compound; symmetry; case; functional; remark; result; observed
BaLaCuS3; Cmcm; -; SevenNet-l3i5 (machine-learned potential); -; "shear modulus (Hill average) 14.67 GPa; Young's modulus (Hill average) 40.02 GPa; Poisson's ratio (Hill average) 0.364; longitudinal speed of sound in a polycrystal 3.806 km/s; transverse speed of sound in a polycrystal 1.761 km/s; elastic Debye temperature 200.6 K"; -
B3 AlAs; -; (Te_As–O_As) defect complex; HSE06; -; "metastable transition level above valence band (+2/+1) 1.12 eV; metastable transition level below conduction band (+2/+1) 0.97 eV"; -
Al1 Cu1 Ni1; Imma, orthorhombic; -; PBEsol; -; volume 12.2 Å³/atom; -
O2 Ru1; P4_2/mnm, tetragonal; -; r2SCAN; without LO-TO splitting; highest zone-center phonon frequency 711 cm-1; highest zone-centre phonon 716 cm⁻¹ (rutile, single crystal, B2g, highest of Raman-active modes only, Raman scattering)
orthorhombic CsCuO(110) on top of cubic K2Te(111); -; -; r²SCAN+rVV10; -; "work of separation 0.32 J/m²; shortest distance across 2.72 Å; interface dipole -1.18 eV"; -
Cl12 Co1 Sc7; R-3, rhombohedral; -; r²SCAN+rVV10; -; formation energy -2.13 eV/atom; -
Au2 Cu1 Pt1; Cmmm, orthorhombic; -; PBEsol; -; bulk modulus 199 GPa; -
Fm-3m LaN(100) on I4/mcm Ba3TiS5(001); -; -; r²SCAN+rVV10; -; "work of separation 0.57 J/m²; shortest distance across 2.80 Å; interface dipole -0.13 eV"; -
Ca1 Mg1 Sn1; Pnma, orthorhombic; -; r2SCAN; -; states at the Fermi level 0.036 per eV per atom; -
Ca1 Hf1 La2 O6; P2_1/c, monoclinic; -; r2SCAN; -; "shear modulus 67.5 GPa; Young's modulus 175 GPa; Poisson ratio 0.29; density 6.79 g/cm³; hydrostatic bulk modulus 141 GPa; universal anisotropy index 0.14"; -
C5H6IN3O2; P2_12_12_1, orthorhombic; -; rVV10; doubtful; hole mass (harmonic mean over directions) 8.659 m_e; -
Al3 Ca2 Cu7; P2/m, monoclinic; Hg_Al defect (next to 2 Al and 6 Cu), 1 in 6; PBEsol; -; substitution energy 0.39 eV; -